MACE-MPA-0 (machine-learned potential) run on rhombohedral TiScP2 in R-3m finished: unit-cell volume (hexagonal axes) = 200.4 Å³, number of atoms in the cell = 12
optB88-vdW run on AlSbO4 in C2/m finished: unit-cell volume (Z = 4) = 300.4 Å³
r²SCAN+rVV10 run on CsRb2VTe4 in Cmc21 finished: unit-cell volume = 1361 Å³, number of atoms in the cell = 32
DFT-r2SCAN run on tetragonal Al4CoPt2 in P4/mmm finished: unit-cell volume (Z = 1) = 104.1 Å³